First-principles data

Formula	Space group	Method	Remark	Result
monoclinic copper ruthenium oxide Cu<sub>2</sub>RuO<sub>5</sub>	P2<sub>1</sub>/c, #14	r2SCAN meta-GGA	-	density ρ 6.30 g/cm^3; E<sub>hull</sub> (compound itself excluded from the hull) 47 meV per atom; E<sub>coh</sub> per atom 4.35 eV per atom; Fermi-level density of states 0.49 per eV per atom
hexagonal praseodymium cobalt boride Pr<sub>3</sub>Co<sub>11</sub>B<sub>4</sub>	P6/mmm, #191	r2SCAN meta-GGA	-	density ρ 8.32 g/cm^3
amorphous Co-Fe-B (34 at.% Fe and 19 at.% B, balance Co)	-	r2SCAN meta-GGA	a learned potential made the glass	density ρ 7.93 g/cm^3
monoclinic MnGeSe<sub>4</sub>	P2/m, #10	r2SCAN+rVV10	-	density ρ 5.55 g/cm^3